Formula & Symmetry & Functional & Result \\
\hline
BiCuTe2 & R3m, no. 160 & PBEsol & cell volume (hexagonal axes) 351.2 Å³; number of formula units Z 3 \\
NSSc2 & P6_3/mmc, no. 194 & r2SCAN+rVV10 & cell volume 114.0 Å³; number of atoms in the cell 8 \\
GaInN2 & P3m1, no. 156 & LDA & cell volume 52.85 Å³; number of formula units Z 1 \\
magnesium titanium trioxide (MgTiO3) & R3m, no. 160 & PBE & cell volume (hexagonal axes, Z = 3) 181.0 Å³; volume per atom 12.06 Å³ \\
Hf3InN4Zr2 & Cm, no. 8 & r²SCAN & cell volume (Z = 2) 287.7 Å³ \\
Ru3CuAl4 & Pmmm & PET-OMat-S (machine-learned potential) & cell volume (8 atoms) 107.8 Å³ \\
LaRuSi2 & Cmcm & r²SCAN & cell volume (Z = 4) 307.3 Å³ \\
CuO3Sn2 & P4/nmm, no. 129 & LDA & cell volume (12 atoms) 189.1 Å³ \\